Simulation summary

GGA-PBEsol gives PtAu (space group Pmma) an incompressibility of 221 GPa.

r²SCAN gives LaGa3Ge (space group Cmcm) (remark: elastically unstable) an elastic tensor component C11 of 126 GPa, an elastic tensor component C12 of 53.7 GPa, an elastic tensor component C13 of 42.2 GPa, an elastic tensor component C22 of 85.4 GPa, an elastic tensor component C23 of 45.8 GPa and an elastic tensor component C33 of 86.9 GPa.

r²SCAN predicts that Hf3ZrO8 (space group R-3m) (at 10 GPa) has a volume per atom of 10.4 Å^3/atom.

r2SCAN+U predicts that BaSrFe4O8 (space group Imm2) has an electron effective mass m* of 17.00 m0.

HSE06+SOC predicts that beta-ZrSi (space group Cmcm) has an intrinsic electrical conductivity in the c direction divided by the relaxation time at 300 K of 330 ×10¹⁸ per Ω m s, an intrinsic electrical conductivity in the c direction divided by the relaxation time at 600 K of 330 ×10¹⁸ per Ω m s and an intrinsic electrical conductivity in the c direction divided by the relaxation time at 900 K of 330 ×10¹⁸ per Ω m s.

r²SCAN predicts that the (110) surface of L12 Ni3Sn (space group Pm-3m) (ending in half a plane of Ni over NiSn) has an out-of-plane displacement of outer nickel atoms (positive away from the slab centre) of -0.31 Å.

r²SCAN predicts that KNp(AsO4)2 (space group C2/m) has an E_above_hull of 42 meV/atom, a cohesive energy (E_coh) of 4.80 eV atom⁻¹, a ρ of 4.40 g/cm3 and a heat of formation with spin-orbit effects included of -2.005 eV atom⁻¹.

r²SCAN predicts that ZrTa2PdZn2 (space group I4mm) has a theoretical bandgap energy of 0.00 eV.